{"compound": "Ni2 O7 S1", "space_group": "Pmn2₁, orthorhombic", "method": "r2SCAN+U and HSE06", "maximum longitudinal piezoelectric stress coefficient [C/m²]": 0.76, "largest longitudinal piezoelectric modulus d [pC/N]": 17.1, "maximum shear piezoelectric charge constant [pC/N]": 40.7, "abs(dh) [pC/N]": 2.0, "maximum longitudinal g coefficient [mV m/N]": 190, "max. thickness-mode k² [%]": 5.3}